First-principles data

r²SCAN run on PdCu3/InAs(001) Schottky junction finished: interface energy = 0.67 J/m²
r²SCAN run on InBi on 6H-SiC(0001) finished: interface energy = 1.81 J/m²
r²SCAN run on MgAu/ZnO(000-1) Schottky junction finished: interface energy = -0.77 J/m²
r²SCAN run on Y2In/Ge(110) Schottky junction finished: interface energy = -1.28 J/m²